{"compound": "Mo3C2", "space_group": "R-3c", "method": "r²SCAN", "avg. Bader vol. (Mo) [Å³]": 13.3, "avg. Bader vol. (C) [Å³]": 9.3}
{"compound": "AuAs", "space_group": "No. 139", "method": "HSE06", "calculated energy band gap [eV]": 0.00}
{"compound": "KSc24Te27", "space_group": "No. 12", "method": "r2SCAN+rVV10", "ρ [g/cc]": 5.49, "formation energy with respect to competing phases [meV per atom]": 28, "crystal binding energy relative to isolated atoms [eV atom⁻¹]": 4.64, "DOS(EF) [per eV per atom]": 0.56}
{"compound": "Ac(HSO4)3", "space_group": "No. 173", "method": "r²SCAN", "E_above_hull [meV per atom]": 0.0, "crystal binding energy relative to isolated atoms [eV atom⁻¹]": 4.56, "ρ [g/cc]": 3.55, "formation energy per atom including spin-orbit coupling [eV atom⁻¹]": -1.740}
{"compound": "Ag2MnAsS4", "space_group": "No. 82", "method": "r²SCAN", "electric field gradient (EFG) Vzz at manganese nuclei [×10²¹ V/m²]": -0.34, "η of the EFG at Mn": 0.00, "abs(CQ) for Mn [MHz]": 2.73, "max. NQR freq. (Mn) [MHz]": 0.820, "electric field gradient (EFG) Vzz at arsenic nuclei [×10²¹ V/m²]": -0.38, "η of the EFG at As": 0.00}
{"compound": "CrN", "space_group": "P63/mmc", "method": "r²SCAN", "Pugh ratio (K/G)": 1.40, "longitudinal sound velocity [km s⁻¹]": 8.93, "shear sound velocity [km s⁻¹]": 5.40, "average speed of sound [km s⁻¹]": 5.97, "characteristic Debye temperature Θ [K]": 862, "κ_min [W m-1 K-1]": 2.6}
{"compound": "Pt5Ga3", "space_group": "No. 65", "method": "r²SCAN", "C11 [GPa]": 269, "C12 [GPa]": 185, "C13 [GPa]": 169, "C22 [GPa]": 267, "C23 [GPa]": 188, "C33 [GPa]": 288}
{"compound": "ordered Hf0.5Zr2.5N2", "space_group": "No. 12", "method": "r²SCAN", "real part of the dielectric constant at a wavelength of 633 nm": 0.72, "imaginary permittivity ε″ at 633 nm": 20}
{"compound": "ScCl5", "space_group": "No. 10", "method": "r2SCAN+rVV10 shifted to the HSE06 gap", "refractive index along the b axis at 589 nm": 1.78, "RI at 589 nm (vibration direction 28° from a)": 1.78, "refractive index (589 nm, 25° from c)": 1.90}
{"compound": "HfGe4S6", "space_group": "No. 2", "method": "r2SCAN+rVV10", "calculated energy band gap [eV]": 1.50}
{"compound": "Sc4Ir3Al", "space_group": "P4/mmm", "method": "r²SCAN", "perceptual lightness L*": 72, "colour parameter a*": 7, "b*": 14, "chroma in the CIE L*a*b* colour space": 16}
{"compound": "Sc2Ru3In", "space_group": "Cmmm", "system": "(100) surface, 8.8 Å film", "method": "PBEsol", "near-Fermi-level density of states (DOS, window half-width ≈ 0.2 eV) [states/eV per atom]": 1.113}
{"compound": "Cs2CuF6", "space_group": "No. 139", "system": "(100) facet, terminated by 2 F over Cs2CuF2, from the bulk band edges", "method": "r²SCAN", "surface electron affinity χ [eV]": 7.54}
{"compound": "C9H9N5O3", "space_group": "No. 9", "method": "r2SCAN+rVV10", "nitrogen 2p occupation number per atom": 3.1, "centroid of the occupied N 2p PDOS (E_VBM = 0) [eV]": -4.78}
{"compound": "Sc2RuAuC", "space_group": "No. 123", "method": "r²SCAN", "abs(CQ) for Ru [MHz]": 308, "max. NQR freq. (Ru) [MHz]": 92.3, "electric field gradient (EFG) Vzz at carbon nuclei [×10²¹ V/m²]": -2.49, "η of the EFG at C": 0.00}
{"compound": "MgY3Zn4", "space_group": "No. 166", "system": "neutral missing Zn atom (V_Zn) (8-fold site), pure-element reservoirs, 32-atom supercell", "method": "PBEsol", "formation energy [eV]": 1.22}
{"compound": "GdPtSn", "space_group": "No. 62", "method": "r²SCAN", "electronic density of states N(EF) with SO coupling [per eV per atom]": 0.45}
{"compound": "NaBa3Nd3Si6O20", "space_group": "No. 40", "method": "r²SCAN", "C44 [GPa]": 43.2, "C55 [GPa]": 42.7, "C66 [GPa]": 42.1}
{"compound": "In0.1875Al0.8125As0.5P0.5/AlAsP (P content 56.25%) interface on AlAs0.5625P0.4375(001)", "method": "HSE06 with spin–orbit coupling", "conduction band discontinuity ΔEc (positive if higher in AlAs0.4375P0.5625) [eV]": -0.142, "valence band discontinuity ΔEv (positive if higher in In0.1875Al0.8125As0.5P0.5) [eV]": 0.180, "calculated energy gap of In0.1875Al0.8125As0.5P0.5 [eV]": 1.984, "calculated energy gap of AlAs0.4375P0.5625 [eV]": 2.022}
{"compound": "HgZn4Te4S", "space_group": "I-4", "method": "DSH", "calculated direct gap Eg,dir [eV]": 1.979}
{"compound": "Ce8C4O3", "space_group": "No. 12", "method": "r²SCAN", "dNN(Ce–C) [Å]": 2.51, "dNN(Ce–O) [Å]": 2.56}
{"compound": "CaPtGe2Si", "space_group": "I4mm", "method": "r²SCAN", "unscreened Drude plasma frequency ħω_p [eV]": 5.06, "smallest principal Drude plasma energy ħω_p [eV]": 4.63, "lowest plasmon energy [eV]": 16.03, "localized surface plasmon resonance quality factor −ε1/ε2 at 633 nm": 0.21, "αs (opaque sample) [%]": 41, "daylight transmittance of a 10 nm film [%]": 33}
{"compound": "amorphous Si oxynitride with 85% N", "method": "r2SCAN+rVV10", "remark": "a learned potential made the glass; this method failed its lab check; its conductivities tend to be low", "Allen–Feldman (AF) thermal conductivity at T = 300 K [W m-1 K-1]": 1.39, "thermal diffusivity (300 K) [mm²/s]": 0.678}
{"compound": "V2Co3Ga2", "space_group": "No. 166", "method": "r²SCAN", "volume-normalized absorption cross section of a small nanosphere in water (400–700 nm) [μm²/μm³]": 7.0, "volume-normalized absorption cross section of a small nanosphere in water (700–1350 nm) [μm²/μm³]": 3.1}